Computed values

Task: estimate the r²SCAN+U result for NbNiYO5 [P-1, #2].
Answer: net spin moment 0.00 μB per atom

Task: estimate the r²SCAN result for Pb4Pd5CoSe4 [P2/m, #10].
Answer: net spin moment 0.00 μB per atom